| Formula | Space group | Theory | Remark | Result |
|---|---|---|---|---|
| LaMgAl11O19 | P63mc | r²SCAN | signs depend on the cell's orientation | piezoelectric strain coefficient d<sub>15</sub> 0.8 pC/N; piezoelectric strain coefficient d<sub>31</sub> 0.5 pC/N; piezoelectric strain coefficient d<sub>33</sub> -2.5 pC/N |
| Ni1 Ru1 Sb2 Ti2 | No. 122 | r²SCAN | signs depend on the cell's orientation | piezoelectric strain coefficient d<sub>14</sub> 15.3 pC/N; piezoelectric strain coefficient d<sub>36</sub> 16.7 pC/N |